First-principles data

- ScAlN2 (space group P3m1), at 10 GPa: evGW0@r²SCAN computed smallest direct gap 3.348 eV
- CFN (space group Pmmn), at 1.5 GPa: DD-r²SCANH computed smallest direct gap 10.26 eV